Simulation summary

MnPdPt2 in I4/mmm by DFT-r2SCAN => EFG V_zz (Mn) -1.06 ×10²¹ V/m², η of the EFG at Mn 0.00, magnitude of C_Q(Mn) 8.42 MHz, highest zero-field quadrupole resonance frequency of the Mn nuclei 2.53 MHz, EFG V_zz (Pd) -3.49 ×10²¹ V/m², η of the EFG at Pd 0.00
jadarite (NaLiHSiB3O8) by B3LYP => enthalpy of formation -2.55 eV per atom
RbZnInO3 in P21/m, No. 11 by DFT-r2SCAN => formation energy relative to the convex hull 88 meV atom⁻¹, atomization energy per atom 3.81 eV per atom, crystallographic density D_x 5.26 g/cm³
MgSn5Te6 in C2/m, No. 12, point defect Bi_{Sn} (site 2 of 3), 1/15 substitution by DFT-HSE06 (remark: doubtful: it includes the strain energy of another functional's geometry) => substitution energy 0.75 eV
NbWIr6 in P4/mmm, No. 123 by DFT-r2SCAN => CIELAB lightness 84, CIE a* -1, CIELAB yellow-blue coordinate b* -1, chroma in the CIE L*a*b* colour space 1
HoSI in Pmmn, No. 59, for T = 600 K by r2SCAN+rVV10 => frequency below which phonons contribute 50% of κ_L in 100 nm grains 62 1/cm, frequency below which phonons contribute 90% of κ_L in 100 nm grains 244 1/cm
Dy5Au2Sb in I4/mcm by DFT-r2SCAN => mean Bader basin volume V_Bader of Dy 20.2 Å^3, mean Bader basin volume V_Bader of Au 33.1 Å^3, mean Bader basin volume V_Bader of Sb 41.1 Å^3
La2TaVN5 in P21, No. 4 by DFT-r2SCAN => La-5d N(E_F) per eV per La atom 0.097, La-4f N(E_F) per eV per La atom 0.018, Ta-5d N(E_F) per eV per Ta atom 0.13, V-3d N(E_F) per eV per V atom 0.30, N-2p N(E_F) per eV per N atom 0.021
MoAl4 in Cm, Ni substituting for Al (site 2 of 7), 1 in 24 by DFT-PBEsol => substitution energy 1.36 eV
ScGaAl6 in Cmmm by DFT-r2SCAN => volume-normalized absorption cross section of a small nanosphere in water (400–700 nm) 6.2 μm²/μm³, volume-normalized absorption cross section of a small nanosphere in water (700–1350 nm) 2.4 μm²/μm³
SrAu4Ge3 in P4/mmm by DFT-r2SCAN => volume-normalized absorption cross section of a small nanosphere in water (400–700 nm) 17 μm²/μm³, volume-normalized absorption cross section of a small nanosphere in water (700–1350 nm) 6.4 μm²/μm³
NiTiMoO6 in P-421m, No. 113 by r2SCAN+U => atomic volume 10.6 Å3/atom
La3Rh2PtSn3 in P-62m, No. 189 by DFT-r2SCAN => rigidity modulus 40.8 GPa, modulus of elasticity 108 GPa, Poisson's ratio (μ) 0.32, crystallographic density D_x 9.31 g/cm³, bulk modulus 101 GPa, elastic anisotropy index Aᵁ 0.08
Si2C3 in Imma, No. 74, (010) plane strained biaxially by +2.4% by HSE06+D3(BJ) (remark: doubtful: the k-mesh, or the interpolation on it, may be too coarse) => DOS within ~0.2 eV of E_F 0.201 states/eV per atom
Zr2Ni2Ga in Cmmm, No. 65, in the unit cell of Ti2Ni2Ga by DFT-r2SCAN => DOS within ~0.2 eV of E_F 0.635 states/eV per atom, directionally averaged bare plasma frequency 4.778 eV, bulk resistivity × MFP, directional mean 9.635 10⁻¹⁶ Ω m²
Fe2NiB in Pnma, No. 62, (121) slab by DFT-r2SCAN => work function φ 4.55 eV
ScTiGe4 in Amm2, No. 38 by DFT-r2SCAN => CIELAB lightness 79, CIE a* -1, CIELAB yellow-blue coordinate b* 0.00, chroma in the CIE L*a*b* colour space 1
Ni5Pt2GaSi2 in P4/mbm by DFT-r2SCAN => Im ε_inter at ħω = 0.5 eV 44, Im ε_inter at ħω = 0.75 eV 61, Im ε_inter at ħω = 1 eV 64, Im ε_inter at ħω = 1.25 eV 48, Im ε_inter at ħω = 1.5 eV 34, Im ε_inter at ħω = 2 eV 22
Ca3V2O3S4 in P63, No. 173 by r2SCAN with spin–orbit coupling => magnetic polarization J (spin only) 0.11 T
Hf4RhZn3 in P4/mmm by DFT-r2SCAN => real part of the dielectric constant at a wavelength of 633 nm 0.30, ε″(633 nm) 25
AgBiSF2 in Cmcm, No. 63, (100) slab, 3.8 Å thick layer by HISS+SOC => surface electron affinity (EA) 3.21 eV
Ba2BiFeS5 in Pnma, No. 62, for T = 300 K by r2SCAN+rVV10 => 50% thermal conductivity accumulation frequency 29 1/cm, 90% thermal conductivity accumulation frequency 73 1/cm
TiNiRuIr in Pmmm by DFT-r2SCAN => rigidity modulus 132 GPa, modulus of elasticity 340 GPa, Poisson's ratio (μ) 0.29, crystallographic density D_x 12.5 g/cm³, bulk modulus 265 GPa, elastic anisotropy index Aᵁ 0.93
InPF6 in R-3m by r2SCAN shifted to the HSE06 gap => photon energy at which the direct absorption coefficient reaches 1 μm⁻¹ 6.01 eV, calculated optical absorption onset relative to E_g 0.32 eV, photon energy at which the direct absorption coefficient reaches 10 μm⁻¹ 6.19 eV, α_dir(589 nm) 0.00 per μm, η_max of an ideal 0.5 μm thick solar cell (direct transitions only) 0.0 %